Calculated properties

formula; method; remark; real part of the refractive index at 633 nm
a-In32.6Zn9.2O58.2; r2SCAN with HSE06's shift; a learned potential made the glass; 2.151
amorphous In40Zn29Ga16Mg15 oxide; r2SCAN with HSE06's shift; a learned potential made the glass; 2.049
a-SiBN:H (22 at.% Si, 37 at.% B, 25 at.% N and 16 at.% H, density 2.419 g/cm³); r2SCAN with HSE06's shift; "a learned potential made the glass; this method failed a lab check: refractive index"; 2.718